Formula; Symmetry; Case; Theory; Remark; Result
Pd2Co3Ni2; R3m; -3% biaxial strain in the (11-20) plane; EAM (force field); -; "energy relative to the unstrained cell 19.63 meV/atom; mean in-plane stress, positive in tension -8.556 GPa"
orthorhombic ordered Ga0.2Al0.8Sb; #44; (110) face, terminated by half a layer of Ga, with Sb beneath; r2SCAN+rVV10; -; surface energy 0.9 J/m2
hexagonal Sc3RuAl3Ge2; #189; -; DFT-r2SCAN; -; "interband ε2 (0.5 eV) 15; interband ε2 (0.75 eV) 18; interband ε2 (1 eV) 24; interband ε2 (1.25 eV) 22; interband ε2 (1.5 eV) 18; interband ε2 (2 eV) 20"
cubic BP(110) with a monoclinic ZnSiO3(110) overlayer; -; -; r2SCAN+rVV10 with HSE06 band edges; -; "valence offset (film less substrate) -2.32 eV; conduction offset (film less substrate) 1.28 eV"
cubic Fe4RhPd; #216; -; DFT-r2SCAN; -; "states at the Fermi level per eV per atom of its element (Fe 3d) 0.44; states at the Fermi level per eV per atom of its element (Rh 4d) 0.43; states at the Fermi level per eV per atom of its element (Pd 4d) 0.19"
HfTaSnSe6; Cm; neutral H interstitial, 27-atom cell, from the pure elements; r2SCAN+D3(BJ); doubtful: it includes the strain energy of another functional's geometry; defect formation energy 0.5 eV
Cu4AgAl5; P4/mmm; +2.4% uniaxial strain along [110]; DFT-r2SCAN; doubtful: the cells may differ in a second way, such as a distortion that only some of them made, so their differences needn't come from the stated change; "lattice constant a 2.887 Å; lattice constant c 16.42 Å; shortest distance from Cu to its first shell of neighbours 2.555 Å; longest distance from Cu to its first shell of neighbours 2.887 Å; mean transverse strain -1.367 %"
Hf2MnZn6; P-3m1; -; DFT-r2SCAN; -; states at the Fermi level 0.53 per eV per atom
rhombohedral GeSb2SeTe3; #160; -; r2SCAN+rVV10; -; "lattice constant a 4.187 Å; lattice constant c 41.12 Å; density 6.207 g/cm³; mean distance to the nearest neighbour 2.909 Å"
tetragonal Sc2CuSi2; #127; -; DFT-r2SCAN; -; "density 4.21 g/cm³; energy above competing phases 74 meV/atom; cohesive energy 4.95 eV/atom; states at Fermi level 0.52 per eV per atom"
monoclinic YTa3N6; #11; (10-3) face, N-terminated, with N and N beneath, from the bulk band edges; DFT-HSE06; -; surface electron affinity 4.7 eV
rhombohedral ordered Sr0.75Ca0.25Al2; #160; -; DFT-r2SCAN; -; "mean Bader basin volume (Sr) 19.4 Å³; mean Bader basin volume (Ca) 15.2 Å³; mean Bader basin volume (Al) 25.2 Å³"
monoclinic Sn5PbS2Se4; #12; -; DFT-r2SCAN; -; volume 27 Å³/atom
hexagonal CuBe4CoO6; #194; -; r2SCAN+U; -; "shear modulus 119 GPa; Young's modulus 302 GPa"
tetragonal ZrGeSb; #129; uniaxial strain ε = -1% along [001]; DFT-r2SCAN; -; lowest optical phonon at the zone centre (negative if imaginary) 96.98 cm⁻¹
monoclinic Li2CoCl4; #10; -; r2SCAN+U; -; bulk modulus 28 GPa
Pt2Cu3Zn3; Pmmm; neutral Zn vacancy (site 1 of 3), 32-atom cell, from the pure elements; DFT-HSE06; doubtful: it includes the strain energy of another functional's geometry; defect formation energy 1.6 eV
Na2MgCrF7 weberite; -; -; DFT-HSE06; -; calculated band gap 5.9 eV
SrCaCuN; Cmcm; -; DFT-r2SCAN; -; volume 21 Å³/atom
rhombohedral Y2LuAlO6; #148; neutral H_i, supercell size: 30 atoms; DFT-r2SCAN; -; "net spin moment of the cell 1 μB; largest spin moment on one atom 0.151 μB"
rhombohedral Gd2Rh3Al; #166; at 2.5 gigapascals; DFT-PBEsol; -; net moment 2.3 μB/atom
Ti3NiPd2Ge3; Amm2; +4.5% uniaxial strain along [100]; DFT-r2SCAN; -; calculated band gap 0.0 eV
tetragonal Pd2RhSn; #119; -; DFT-r2SCAN; -; "mean Bader charge (Pd) -0.24 e; mean Bader charge (Rh) -0.34 e; mean Bader charge (Sn) 0.82 e"
non-crystalline Sr0.5Al0.29Si0.21Ox; -; -; DFT-r2SCAN; a learned potential made the glass; formation energy -3.181 eV/atom
Mo(110) on top of rutile-type TiO2(101); -; -; r2SCAN+rVV10 with HSE06 band edges; -; electron barrier 0.51 eV
monoclinic Sr2ErPaBi4; #10; -; r2SCAN+rVV10; -; volume 34 Å³/atom
trigonal YInSe3; #156; -; r2SCAN+rVV10; -; "mean phonon frequency (Y) 145 cm-1; mean phonon frequency (In) 123 cm-1; mean phonon frequency (Se) 139 cm-1"
Ta6Mo5Pd; Immm; -; DFT-r2SCAN; -; "permittivity at 633 nm (ε1) -2.9; permittivity at 633 nm (ε2) 30"
triclinic NiSnOS; #2; -; DFT-r2SCAN; -; "field gradient Vzz (Ni) -3.95 ×10²¹ V/m²; field gradient's asymmetry (Ni) 0.31; quadrupole coupling size (Ni) 15.5 MHz; highest NQR line (Ni) 7.86 MHz; field gradient Vzz (Sn) -28.0 ×10²¹ V/m²; field gradient's asymmetry (Sn) 0.38"
monoclinic BaBi2O4; #12; T/K = 300; r2SCAN+rVV10; -; "lattice thermal conductivity 2.4 W/(m K); isotopically pure lattice thermal conductivity 2.4 W/(m K); lattice thermal conductivity in 100 nm grains 2.0 W/(m K); lattice thermal diffusivity 1.3 mm²/s; isochoric heat capacity 1.88 MJ/(m³ K); heat capacity weighted anharmonic linewidth percent of frequency 3.7"
tetragonal ordered W0.75Mo0.25O3; #107; at 3 gigapascals; DFT-HSE06; doubtful; mean electron mass 0.27 m_e
HfZrC; C2/m; (201) surface; DFT-r2SCAN; -; surface energy 2.0 J/m2